Rb5I4Cl in Immm, #71
functional: r2SCAN+rVV10
c-axis electron effective mass: 0.36 m_0
electron effective mass along [010]: 0.36 m_0
electron effective mass along [100]: 0.38 m_0

Sr4Au2O in I4/mmm, #139
functional: DFT-r2SCAN
real part of the dielectric constant at a wavelength of 633 nm: -4.8
imaginary permittivity ε″ at 633 nm: 4.8

CaB2O4 in Cc
functional: DFT-r2SCAN
electron density-of-states effective mass: 6.4 m_0
effective density of states at the conduction band edge at 300 K: 4.1e+20 cm^-3
spacing of the two lowest CBs: 0.05 eV
hole effective mass mp*: 4.8 m_0
m*_DOS,h: 5.0 m_0
300 K effective density of valence-band states NV: 2.8e+20 cm^-3

NaCoNiAs2 in I-4m2, #119
functional: DFT-HSE06
computed band-gap energy: 0.00 eV

Mg2HgCdSe4 in I-42m, #121, mercury vacancy
functional: r2SCAN+rVV10 with HSE06 band edges
no. of unpaired e⁻ (charge +2): 0.00
no. of unpaired e⁻ (charge -1): 1
no. of unpaired e⁻ (charge -2): 0.00

MgHg4Te5 in I-4m2, #119, temperature: 300
functional: Boltzmann equation in PET-MAD, on a structure that the potential relaxed and DFT didn't
mean relative phonon linewidth at 300 K (BTE, machine-learning potential): 5.09 %
ratio of coherences' conductivity κC to total lattice thermal conductivity at 300 K (Boltzmann equation, machine-learned force field): 7.48 %
relative contribution of four-phonon processes to the scattering of heat-carrying modes at 300 K, from the Boltzmann transport equation with a machine-learned potential: 40.2 %
phonon MFP at 50% of cumulative κL at 300 K from the Boltzmann transport equation with an MLIP: 61.8 nm

Ca3InP3 in Pnma, #62, at 300 K
functional: DFT-r2SCAN
Λ_median of heat-carrying phonons: 26 nm
κ-weighted median phonon speed: 2.7 km s⁻¹
median relaxation time τ of the heat carriers: 8.9 ps

Na2Li2TiS4 in I-42m
functional: DFT-r2SCAN
electron density-of-states effective mass: 4.1 m_0
effective density of states at the conduction band edge at 300 K: 2.1e+20 cm^-3
spacing of the two lowest CBs: 0.01 eV
hole effective mass mp*: 3.2 m_0
m*_DOS,h: 10 m_0
300 K effective density of valence-band states NV: 8.1e+20 cm^-3

quaternary Heusler CrFeCoGe in F-43m, #216, (110)-oriented surface, 4.0 Å film
functional: DFT-PBEsol
remark: doubtful
avg. NN distance rNN: 2.353 Å
geometric slab thickness excluding atomic radii: 2.318 Å
shortest interatomic contact: 2.308 Å

Ba2HfSe2S2 in I4/mmm, F on S's site, in the growth that favours it most
functional: r2SCAN+rVV10 with HSE06 band edges
formation energy ΔEf with the Fermi level at the center of the bandgap: -0.50 eV

manganese hexafluorotitanate in R-3, #148
functional: r2SCAN+U
E_form: -3.41 eV atom⁻¹

LaRuRhSi2 in I-4m2, #119
functional: DFT-r2SCAN
average interband dielectric loss factor ε″ over the 800–2500 nm band: 20

Ca2NdCd2 in P4/mbm, #127
functional: DFT-r2SCAN
remark: 4f levels left out
computed band-gap energy: 0.00 eV

tetragonal TaBO4 (110)/orthorhombic BaSiO3 (001) junction
functional: r2SCAN+rVV10
work of separation per unit area: 0.61 J/m^2
shortest nearest-neighbor distance across the interface: 2.02 Å
interface dipole: 2.22 eV

KBi4F13 in I-4, Zr on Bi's site, in the growth that favours it most
functional: r2SCAN with HSE06 band edges
remark: further charges may be stable
formation energy ΔEf with the Fermi level at the center of the bandgap: -0.11 eV

TaVFe4Ga2 in I4/mmm, #139
functional: DFT-r2SCAN
electronic density of states near the Fermi level (within about 0.2 eV): 0.123 states/eV per atom

K3PaO4 in Cmmm, #65
functional: DFT-HSE06
computed band-gap energy: 4.79 eV

Sr3Cu4Sn4 in I-43m
functional: DFT-r2SCAN
real part of the dielectric constant at a wavelength of 633 nm: -4.6
imaginary permittivity ε″ at 633 nm: 17

GdInTeSe in R3m
functional: r2SCAN+rVV10
electron density-of-states effective mass: 2.8 m_0
effective density of states at the conduction band edge at 300 K: 1.2e+20 cm^-3
energy separation to the next conduction band of the same spin: 0.07 eV
hole effective mass mp*: 0.26 m_0
m*_DOS,h: 0.27 m_0
300 K effective density of valence-band states NV: 3.6e+18 cm^-3

YZrTaO6 in P42nm, #102
functional: EV93
computed lowest direct bandgap: 3.642 eV

Na2MnGe2Se6 in I4/mcm, #140
functional: r2SCAN+rVV10
average electron effective mass: 0.73 m_0

neptunium trichloride in P63/m, #176
functional: r2SCAN+rVV10 and HSE06
ε_inf: 3.90
vibrational part of the static dielectric constant: 5.41
refractive index (RI): 1.97
birefringence: 0.053
electronic zero-frequency reflectivity R(0): 0.107
electronic contribution to the polarizability: 11.8 Å³ per formula unit

MnGaGe in P4/nmm, #129, double counting: fixed, kelvin: 600
functional: r2SCAN+DMFT at 600 K with a fixed double counting, paramagnetic
DMFT bandgap Eg in the PM phase: 0.0 eV

YCoSn in Pnma, (101) surface, ending in YSn over Y, Co and Sn
functional: DFT-r2SCAN
tensile surface stress τ averaged over in-plane directions: 1.1 N/m

Ta4GeC2Sb in P-6m2, #187
functional: DFT-r2SCAN
absorptive part of the interband relative permittivity at 3 eV: 17
absorptive part of the interband relative permittivity at 5 eV: 12

FeCoGa2 in P4/mmm, #123
functional: r2SCAN + spin-orbit coupling
orbital moment per Co atom (M ∥ c): 0.040 μB
Co orbital moment for magnetization along the a axis: 0.042 μB

HfVF6 in Fm-3m, #225
functional: r2SCAN + spin-orbit coupling
orbital moment per V atom (M ∥ c): -0.033 μB
V orbital moment for magnetization along the a axis: -0.033 μB

Y2Se2S in Immm, #71
functional: r2SCAN+rVV10
stiffness coefficient c11: 123 GPa
stiffness coefficient c12: 19.8 GPa
stiffness coefficient c13: 23.3 GPa
stiffness coefficient c22: 158 GPa
stiffness coefficient c23: 27.4 GPa
stiffness coefficient c33: 63.0 GPa

calcium indate in Cmcm, #63
functional: r2SCAN shifted to the HSE06 gap
energy at which direct absorption first reaches 1 per micrometre: 3.66 eV
computed onset–gap separation (E_onset − E_gap): 0.48 eV
energy at which direct absorption first reaches 10 per micrometre: 4.57 eV
direct absorption coefficient at 589 nm: 0.00 per μm
ideal solar cell efficiency for a 0.5 μm thick absorber with direct absorption only: 0.7 %

Y2CrNiSi4 in Pmmn, (105) surface
functional: DFT-r2SCAN
electron work function: 4.05 eV

Bi5Fe2O12 in C2/m, #12
functional: r2SCAN+U
remark: the magnetic order is undecided
net spin moment: 0.47 Bohr magnetons per atom

Ba2SrSc2O6 in I4/mmm, #139
functional: r2SCAN shifted to the HSE06 gap
ordinary-ray index of refraction at a wavelength of 589 nm: 1.97
nc(589 nm): 2.00